Calculated properties

Q: What does HSEsol give for ThTe2Se (#11)?
A: The unit-cell volume (Z = 2) is 258.2 Å³.

Q: What does r²SCAN give for CoAgCuAl5 (P3m1)?
A: The conventional cell volume is 118.3 Å³ and the number of atoms in the cell is 8.

Q: What does GGA-PBEsol give for Ge5SSe3Te (#160)?
A: The volume of the conventional unit cell (hexagonal axes) is 665.3 Å³ and the number of atoms in the cell is 30.

Q: What does rev-vdW-DF2 give for SnBi4Te7 (P-3m1)?
A: The cell volume V (Z = 1) is 411.3 Å³ and the volume per atom is 34.28 Å³.